Simulation summary

According to DFT (r2SCAN), the 99Ru Mössbauer spectrum of Ru₂AlSb in No. 225 has an isomer shift against Ru metal (Ru) of -0.65 mm/s and a quadrupole coupling (Ru) of 0.00 mm/s.